First-principles data

With r2SCAN, we obtain for CeOs2 in Fd-3m a Ce 5d orbital occupancy per atom of 2.5, an occupied Ce 5d band center relative to the Fermi level of -2.95 eV, a Ce 4f orbital occupancy per atom of 1.1, an occupied Ce 4f band center relative to the Fermi level of -1.05 eV, an Os 5d orbital occupancy per atom of 6.8 and an occupied Os 5d band center relative to the Fermi level of -2.94 eV.